First-principles data

PBEsol gives zinc blende aluminium nitride a unit-cell volume (8 atoms) of 83.82 Å³ and a volume per atom of 10.48 Å³.
r2SCAN gives AgCuYCa [#216] a unit-cell volume (Z = 4) of 362.4 Å³ and a volume per atom of 22.65 Å³.
r2SCAN gives PtHo3 [#62] a unit-cell volume (16 atoms) of 428.8 Å³.
r²SCAN+rVV10 predicts that Cs2WO3 [Immm] has a unit-cell volume of 260.8 Å³ and a number of formula units Z of 2.
r2SCAN predicts that Ru6ZrSi4 [#187] has a unit-cell volume of 155.5 Å³, a number of atoms in the cell of 11 and a volume per atom of 14.13 Å³.
r²SCAN+rVV10 gives Hg2CuTi-type FeSc2Si a unit-cell volume of 243.8 Å³ and a number of formula units Z of 4.
r2SCAN gives SrPtPuO6 [P-31c] a unit-cell volume (18 atoms) of 270.0 Å³.
r2SCAN predicts that SiC (carborundum) [#156] has a unit-cell volume of 85.24 Å³ and a number of formula units Z of 4.
PET-OMat-S (machine-learned potential) gives NiMn2S2Se [#156] a unit-cell volume (Z = 1) of 93.14 Å³ and a volume per atom of 15.52 Å³.
MACE-MPA-0 (machine-learned potential) gives TaS2 (tantalum disulphide) [#58] a unit-cell volume (6 atoms) of 120.0 Å³.
r2SCAN predicts that PtNiMn2Sb2 [#160] has a unit-cell volume (hexagonal axes) of 333.4 Å³, a number of atoms in the cell of 18 and a volume per atom of 18.52 Å³.
MACE-MPA-0+D3(BJ) (machine-learned potential) predicts that SrCaTi2N4 [P4mm] has a unit-cell volume (8 atoms) of 110.5 Å³.
HSE06 gives Al5InP2As4 [#156] a unit-cell volume (Z = 1) of 274.3 Å³ and a volume per atom of 22.86 Å³.
r²SCAN+rVV10 gives PbAg8 [#139] a unit-cell volume (Z = 2) of 325.2 Å³ and a volume per atom of 18.07 Å³.
PBEsol predicts that Pd2LaP [#65] has a unit-cell volume of 303.2 Å³ and a number of formula units Z of 4.
r²SCAN+rVV10 gives CsCl-type InLa [#221] a unit-cell volume of 60.86 Å³, a number of formula units Z of 1 and a volume per atom of 30.43 Å³.
r²SCAN+rVV10 predicts that ZnB2Se4 [#82] has a unit-cell volume of 258.3 Å³ and a number of formula units Z of 2.
r2SCAN gives ZrSc2O2S2 [#194] a unit-cell volume (Z = 2) of 207.6 Å³.
r²SCAN+U predicts that HoCdMnScO6 [R3] has a unit-cell volume (hexagonal axes) of 360.0 Å³ and a number of atoms in the cell of 30.
HSE06 predicts that Bi2ZrHf3P2 [#156] has a unit-cell volume of 170.1 Å³ and a number of formula units Z of 1.
r2SCAN predicts that Cd2Sn2BiSb3 [C2] has a unit-cell volume (16 atoms) of 571.6 Å³ and a volume per atom of 35.73 Å³.
r²SCAN+rVV10 gives HgSrO2 [#166] a unit-cell volume (hexagonal axes, Z = 3) of 238.3 Å³.
MACE-MPA-0 (machine-learned potential) predicts that HfCaSrGeO6 [#216] has a unit-cell volume of 495.5 Å³ and a number of formula units Z of 4.
rev-vdW-DF2 gives PuBr3-type neodymium tribromide a unit-cell volume (Z = 4) of 472.1 Å³ and a volume per atom of 29.51 Å³.
PBEsol predicts that post-perovskite calcium metastannate has a unit-cell volume (Z = 4) of 243.8 Å³.
r²SCAN+rVV10 predicts that Zn3Cu2IrZr3 [#189] has a unit-cell volume of 144.3 Å³ and a number of formula units Z of 1.
r2SCAN predicts that rock salt manganous sulfide has a unit-cell volume of 138.0 Å³ and a number of atoms in the cell of 8.
HSE12s gives Zr2Ti2AsSb [I4mm] a unit-cell volume of 226.5 Å³ and a number of formula units Z of 2.
r2SCAN gives AlIn3Zn2O8 [#166] a unit-cell volume (hexagonal axes) of 501.8 Å³ and a number of formula units Z of 3.
PET-OMAD-S (machine-learned potential) gives MoCrCa2O8 [#119] a unit-cell volume of 339.0 Å³ and a number of atoms in the cell of 24.
PBEsol gives ZrAg3F7 [#8] a unit-cell volume (Z = 2) of 320.9 Å³ and a volume per atom of 14.59 Å³.
PET-OMat-S (machine-learned potential) gives GaIn7 [#65] a unit-cell volume of 420.9 Å³ and a number of formula units Z of 2.